First-principles data

We ran DFT (r2SCAN) on SrTiV2O8 [C2/m] and found that its volume of the conventional unit cell (Z = 2) is 344.6 Å³ and its volume per atom is 14.36 Å³.

When ferroelectric LiTaO3 is calculated with HSE06+D3, the cell volume V (hexagonal axes) is 305.4 Å³ and the number of atoms in the cell is 30.

We ran r2SCAN+SOC on LaCuGa [Imm2] and found that its unit cell volume is 257.2 Å³ and its number of atoms in the cell is 12.

We ran PET-OMat-S+D3(BJ) (machine-learned potential) on wurtzite MgSe and found that its cell volume (4 atoms) is 103.5 Å³ and its volume per atom is 25.87 Å³.

When Ta2Mo4C3N3 [P3m1] is calculated with DFT (r2SCAN), the volume of the conventional unit cell (12 atoms) is 124.0 Å³ and the volume per atom is 10.33 Å³.

We ran DFT-PBEsol on SnSi5 [P3m1] and found that its conventional cell volume (Z = 1) is 133.0 Å³.

When Cs2Na2Mg4Sb3As [I4mm] is calculated with PET-MAD-S 1.6 (machine-learned potential), the unit cell volume is 782.5 Å³, the number of atoms in the cell is 24 and the volume per atom is 32.60 Å³.

When Mg3Rh2PtIn3 [P-62m] is calculated with MS2, the conventional cell volume is 156.9 Å³ and the number of formula units Z is 1.

We ran MACE-MPA-0 (machine-learned potential) on HfZrSnSiO8 [Pmmm] and found that its volume of the conventional unit cell is 140.9 Å³, its number of formula units Z is 1 and its volume per atom is 11.74 Å³.

When LaAgZn2 [Pnma] is calculated with SevenNet-l3i5 (machine-learned potential), the unit cell volume (Z = 4) is 345.3 Å³ and the volume per atom is 21.58 Å³.

We ran DFT (LDA) on B3 BeS and found that its unit cell volume (Z = 4) is 111.0 Å³.

When In2Ga3Al3N8 [Pm] is calculated with PET-OMAD-S (machine-learned potential), the unit cell volume (16 atoms) is 192.3 Å³ and the volume per atom is 12.02 Å³.

When Pb2CuS3 [Immm] is calculated with SevenNet-l3i5 (machine-learned potential), the conventional cell volume is 282.6 Å³ and the number of formula units Z is 2.

We ran r2SCAN+rVV10 on C14H7N4O12Rb [P-1] and found that its unit cell volume is 846.6 Å³ and its number of atoms in the cell is 76.

When Na2CrO4·4H2O [P21/c] is calculated with DFT (r2SCAN), the unit-cell volume (76 atoms) is 793.4 Å³.

When La2PdTe [R-3m] is calculated with HSE03, the unit cell volume (hexagonal axes) is 376.5 Å³ and the number of formula units Z is 3.

We ran N12 on Cu4InSn2Sb [Pmm2] and found that its unit-cell volume (8 atoms) is 142.6 Å³.

When Al3Sn [Pm-3m] is calculated with r2SCAN+D3(BJ), the conventional cell volume (Z = 1) is 73.84 Å³ and the volume per atom is 18.46 Å³.

When Sr2ZnScO5 [Cmc21] is calculated with DFT (r2SCAN), the volume of the conventional unit cell (36 atoms) is 478.8 Å³ and the volume per atom is 13.30 Å³.

When Lu3RuH8 [Pm-3m] is calculated with DFT-PBE, the unit cell volume (Z = 1) is 113.5 Å³ and the volume per atom is 9.460 Å³.

When LuPS4 [P21/c] is calculated with r2SCAN+rVV10, the unit cell volume is 549.6 Å³ and the number of atoms in the cell is 24.

We ran DFT-PBEsol on TlAsF6 [R-3] and found that its volume of the unit cell (hexagonal axes) is 368.1 Å³ and its number of formula units Z is 3.

We ran DFT (r2SCAN) on CaTa11Si24 [C2] and found that its cell volume is 1058 Å³ and its number of formula units Z is 2.

We ran DFT-PBEsol on KNaS [Pnma] and found that its unit cell volume (12 atoms) is 400.2 Å³.